Q: What does r2SCAN+U give for rhombohedral CrGa2O6V (R3) (at 300 K)?
A: The median phonon mean free path for heat conduction is 40 nm, the median phonon group velocity (heat-carrying modes) is 4.1 km s⁻¹ and the median relaxation time of heat-carrying phonons is 8.8 ps.

Task: estimate the r2SCAN+U result for tetragonal Mo2Nd2O7 (I4_1/a).
Answer: average on-site harmonic force constant for neodymium 200 N/m, average on-site harmonic force constant for molybdenum 389 N/m and average on-site harmonic force constant for oxygen 183 N/m

Task: estimate the r2SCAN result for PtCu2Zn (I-4m2).
Answer: CIE L* 84, a* 0.00, CIELAB b* 6 and CIELAB chroma C* 6

Q: What does rVV10 give for hexagonal BF15O3Te3 (P6_3/m) (-3% biaxial strain in the (0001) plane)?
A: The strain energy is 5.166 meV per atom and the mean in-plane stress (negative in compression) is -2.173 GPa.

Q: What does r2SCAN+rVV10 give for rhombohedral AsS3Te3Y8 (R-3m)?
A: The modulus of elasticity in shear is 43.0 GPa, the Young modulus is 108 GPa, the Poisson's ratio is 0.25, the theoretical density is 5.39 g/cc, the bulk modulus is 73.2 GPa and the Ranganathan–Ostoja-Starzewski anisotropy index is 0.92.

Q: What does r2SCAN give for a (11-23)-oriented surface of rhombohedral Al3Dy2Fe14 (R-3m)?
A: The E_surf is 1.9 J m-2.

When GePd2 (P-62m) is measured, a = 6.712, c = 3.408 Å (Fe2P type).
Q: What does SCAN give for Fe2P-type GePd2?
A: The lattice parameter a is 6.611 angstrom and the unit-cell edge length c is 3.522 angstrom.

Task: estimate the r2SCAN result for antifluorite dilithium selenide (at 300 K).
Answer: frequency below which phonons contribute 50% of κL 72 cm⁻¹ and frequency below which phonons contribute 90% of κL 271 cm⁻¹

Task: estimate the r2SCAN+rVV10 with HSE06 band edges result for O_F in tetragonal stannic fluoride (I4/mmm) (site 4c at 0 0.5 0) (remark: further charges may be stable).
Answer: luminescence band width at room temperature for capture of a hole by the defect with charge -1 0.75 eV

Q: What does r2SCAN+rVV10 give for amorphous Zr86Hf14 oxide (remark: a learned potential made the glass; this method failed its lab check; its conductivities tend to be low)?
A: The thermal conductivity at 600 K from Allen-Feldman theory is 1.17 W m-1 K-1.

Task: estimate the r2SCAN with HSE06 band edges result for Cl_O in cubic ordered Mg0.75Zn0.25O (Pm-3m) (site 3d at 0.5 0 0).
Answer: (1+/0) charge transition level above the VBM 4.17 eV and (1+/0) charge transition level below the CBM 0.03 eV

Q: What does r2SCAN give for Mg2RhAu3 (Pm)?
A: The elastic constant C11 is 155 GPa, the elastic constant C12 is 80.0 GPa, the elastic constant C13 is 114 GPa, the elastic constant C22 is 201 GPa, the elastic constant C23 is 94.1 GPa and the elastic constant C33 is 169 GPa.